DFT results

Crystal; Space group; Case; Theory; Remark; Result
MgPb5S2Se4; P-1; neutral Se vacancy (next to 6 Pb), 36-atom cell, from the pure elements; MACE-MPA-0 (machine-learned potential); -; E_f 1.95 eV
crystalline Hf3WC4 on a HfO2 substrate, with 2 interfacial O atoms per nm²; -; -; r2SCAN with HSE06 band edges; "a learned potential made the glass; doubtful"; p-type barrier height 3.124 eV
stannite-type Cu2CdGeTe4; -; under biaxial strain of -1.2% in the (001) plane; PET-OMAD-S (machine-learned potential); -; "E_strain 1.354 meV atom⁻¹; ⟨σ_∥⟩ (tension positive) -0.651 GPa"
CaLaPdCu; Amm2; -; DFT (r2SCAN); -; volume 24.5 Å³/atom
K2TeCl6; P21/c; -; r2SCAN+rVV10; -; "average vibrational frequency of the potassium atoms 97 1/cm; average vibrational frequency of the tellurium atoms 141 1/cm; average vibrational frequency of the chlorine atoms 141 1/cm"
ScPSe2S2; P-1; -; hybrid DFT (HSE06); -; calculated 1L band gap 2.36 eV
K5AuBi2; R-3m; point defect Na_K (next to 6 Bi and 8 K), substituted fraction x = 1/20; hybrid DFT (HSE06); -; energy of substitution 0.34 eV
LiRaYS3; Cmcm; 600 K; DFT (r2SCAN); -; "phonon frequency below which 50% of the heat is carried for a grain size of 100 nm 75 1/cm; phonon frequency below which 90% of the heat is carried for a grain size of 100 nm 193 1/cm"